tetragonal PH$_{4}$Br (space group P4/nmm) | r2SCAN+rVV10 | upper limit of the phonon spectrum: 2484 cm⁻¹ | maximum ω$_{LO}$(Γ): 2484 cm⁻¹ | first moment of the normalized phonon density of states: 916 cm⁻¹ | first-moment Debye temperature: 1758 K | widest gap in the phonon density of states: 1257 cm⁻¹ | vibrational zero-point energy: 170.4 meV per atom
trigonal WTiPbO$_{6}$ (space group P-31c) | r²SCAN | enthalpy of formation: -2.5 eV/atom
W2MnRh9 (space group P4/mmm) | r²SCAN | unsigned on-site spin magnetic moment (Mn, w/ SOC): 3.93 μB | net spin moment with SOC: 3.96 μB per formula unit
tetragonal SnTiZrO$_{6}$ (space group P4$_{2}$nm) | r2SCAN shifted to the HSE06 gap | lowest photon energy with direct absorption coefficient α$_{dir}$ ≥ 1 μm⁻¹: 4.47 eV | calculated absorption onset energy minus bandgap: 0.77 eV | lowest photon energy with direct absorption coefficient α$_{dir}$ ≥ 10 μm⁻¹: 4.86 eV | direct contribution to the absorption coefficient at 589 nm: 0.00 per μm | theoretical maximum power conversion efficiency of a 0.5 μm thick solar cell from direct absorption: 0.0 %